When Ti6AgSe8 in R-3 is calculated with GGA-PBEsol, the unit-cell volume (hexagonal axes) is 949.5 Å³ and the number of atoms in the cell is 45. When WV2Ge2Si4 in #21 is calculated with r²SCAN, the conventional cell volume is 241.9 Å³ and the number of formula units Z is 2. We ran r²SCAN on chalcostibite CuSbS2 and found that its volume of the conventional unit cell is 335.8 Å³ and its number of formula units Z is 4. We ran r²SCAN on Ni2MgO4 in #141 and found that its unit cell volume (Z = 4) is 276.9 Å³. When FeNi3 in #139 is calculated with EAM (force field), the cell volume V is 83.97 Å³ and the number of formula units Z is 2. When rutile-type SiO2 is calculated with GGA-PBEsol, the volume of the conventional unit cell (6 atoms) is 47.20 Å³ and the volume per atom is 7.867 Å³. When Sn2Rh2Sr in #129 is calculated with r²SCAN, the conventional cell volume is 221.7 Å³ and the number of atoms in the cell is 10. When CSi3 in #115 is calculated with GFN1-xTB (tight binding), the conventional cell volume (4 atoms) is 64.14 Å³.